r²SCAN run on barium gadolinium tantalate (Ba2GdTaO6) (C2/m) finished: sizes of spin moments (with spin-orbit coupling, Gd) = 6.81 μB, net spin moment (with spin-orbit coupling) = 6.97 μB per formula unit
HISS run on Ir2Ni (P-3m1), uniaxially strained by +2% along [11-20] finished: calculated band gap = 0.00 eV
PET-OMAD-S (machine-learned potential) run on InGa3PBi3 (P3m1) finished: lowest optical phonon at the zone centre (negative if imaginary) = 19.93 cm⁻¹
r2SCAN+rVV10 run on Ag2CuAlTe4 (I-4) finished: absorption of a small sphere in water (400 to 700 nm) = 6.2 μm²/μm³, absorption of a small sphere in water (700 to 1350 nm) = 30 μm²/μm³
r²SCAN run on Mg4Pd2Cu (R-3m) finished: electrons per atom (filled shells, Pd 4d) = 9.7, band centre from the Fermi level (filled shells, Pd 4d) = -3.29 eV, electrons per atom (filled shells, Cu 3d) = 9.9, band centre from the Fermi level (filled shells, Cu 3d) = -2.95 eV
r2SCAN with HSE06 band edges run on Ti2Ir2BiAs (Pm), As vacancy, site 1b at 0.62 0.5 0.39 (remark: further charges may be stable) finished: transition level above valence band (-2/-3) = 0.95 eV, transition level below conduction band (-2/-3) = 0.30 eV
r²SCAN run on HgSc2Se2Te2 (C2), (001) in-plane biaxial strain of -1.5% finished: lowest optical phonon at the zone centre (negative if imaginary) = 24.96 cm⁻¹, mean electronic relative permittivity = 7.150, long-wavelength refractive index (mean over directions) = 2.674
r²SCAN run on Cu9Au2Zn (P4/mmm) finished: permittivity at 633 nm (ε1) = -11, permittivity at 633 nm (ε2) = 6.3
r²SCAN run on RbAc2NpO6(O2) (P2/m) finished: volume = 17.0 Å³/atom
r²SCAN run on CaPdSi2 (Cmcm) finished: unscreened plasma energy of free electrons = 5.14 eV, least unscreened plasma energy over polarisations = 3.91 eV, lowest plasmon = 15.33 eV, plasmonic quality −ε1/ε2 at 633 nm = 0.18, sunlight absorbed by an opaque piece = 44 %, daylight through a 10 nm film = 47 %
r2SCAN+rVV10 run on a-(HfO2)0.6(ZrO2)0.33(SrO)0.07 (remark: a learned potential made the glass) finished: Cahill-Pohl minimum thermal conductivity at 300 K = 0.94 W/(m K), Cahill-Pohl minimum thermal conductivity at high temperature = 1.0 W/(m K), longitudinal speed of sound = 4.94 km/s, transverse speed of sound = 2.65 km/s
r2SCAN+rVV10 run on BaCeAuTeSe2 (Cmcm) finished: calculated band gap = 0.82 eV
r²SCAN run on CrPd12Sb3 (P4/mmm), 121Sb Mössbauer spectrum finished: mean isomer shift against InSb = 0.57 mm/s
r²SCAN run on Pt8AuB5 (C2/m) finished: mean Bader charge (Pt) = -0.27 e, mean Bader charge (Au) = -0.10 e, mean Bader charge (B) = 0.45 e
HSE run on wolframite-type magnesium molybdate(110) (P2/c), 2 O termination above MgMo, from the bulk band edges finished: surface ionization energy = 9.08 eV
r²SCAN run on TaVIr2Ge2 (Pm) finished: energy above hull = 12 meV/atom, cohesive energy = 6.39 eV/atom, density = 12.35 g/cm³, formation energy with spin-orbit coupling = -0.620 eV/atom
r²SCAN run on IrBiP (P21/c) finished: electronic permittivity = 28.3, ionic permittivity = 10.2, refractive index = 5.32, birefringence = 0.958, reflectance below the gap = 0.467, electronic polarisability = 12.8 Å³ per formula unit
r²SCAN run on orthorhombic scandium tungstate finished: vibrational free energy (50 K) = 71 meV/atom, vibrational free energy (100 K) = 68 meV/atom, vibrational free energy (200 K) = 56 meV/atom, vibrational free energy (298 K) = 36 meV/atom, vibrational free energy (600 K) = -61 meV/atom, vibrational free energy (1000 K) = -242 meV/atom
r2SCAN+U+rVV10 run on CrCl3 (C2/m) finished: formation energy = -1.43 eV/atom; vs expt.: formation enthalpy -570.3 kJ/mol (monoclinic, 298 K)
r²SCAN run on SrCa2FeH8 (P-3m1) finished: mean Bader basin volume (Sr) = 20.2 Å³, mean Bader basin volume (Ca) = 12.8 Å³, mean Bader basin volume (Fe) = 11.0 Å³, mean Bader basin volume (H) = 10.1 Å³
r²SCAN run on Ca4Hf4O11 (Pm), evaluated at temperature T = 600 K finished: lattice thermal conductivity within one 100 nm grain (a) = 1.9 W/(m K), lattice thermal conductivity within one 100 nm grain (b) = 1.6 W/(m K), lattice thermal conductivity within one 100 nm grain (c) = 1.8 W/(m K)
r2SCAN with HSE06 band edges run on Ca2PdO4 (Pbam), La_Ca defect (remark: further charges may be stable) finished: unpaired electrons (charge +1) = 0.00, unpaired electrons (charge 0) = 1
r²SCAN run on La2Pd3Ge2 (C2/m) finished: interband ε2 (3 eV) = 14, interband ε2 (5 eV) = 7.8
r2SCAN+rVV10 run on Cs2PoCl6 (Fm-3m) finished: mean electron effective mass = 0.66 m_e
r2SCAN+rVV10 run on Pt3Rh6Se16 (P3m1) finished: bulk modulus = 72 GPa
EV93 run on CaMgY2, (110) surface slab, film thickness ~8 Å, plane indexed on the ordered lattice, Na replacing the outermost Ca atoms finished: work function = 2.86 eV
r²SCAN run on Cu2Ag2Au3 (Cmmm) finished: mean Bader basin volume (Cu) = 11.0 Å³, mean Bader basin volume (Ag) = 17.6 Å³, mean Bader basin volume (Au) = 18.3 Å³
RPA+ on r2SCAN's orbitals run on zinc-blende gallium antimonide, Ag diffusing interstitially, +1 charge state finished: migration barrier (in all three dimensions) = 0.25 eV
r²SCAN run on Zr2VN2 (C2/m) finished: mean Bader charge (Zr) = 1.67 e, mean Bader charge (V) = 0.46 e, mean Bader charge (N) = -1.90 e
HSE run on Ba2CaPd3O6 (Fmmm), (010) surface, ending in half a plane of Ba over Ba, from the bulk band edges finished: surface electron affinity = -0.43 eV
HSE run on YZr3F15 (C2/c) finished: calculated band gap = 8.13 eV
r²SCAN run on ScAl2Ge (I4/mmm) finished: reflectance (450 nm) = 64 %, reflectance (550 nm) = 63 %, reflectance (633 nm) = 61 %, reflectance (650 nm) = 60 %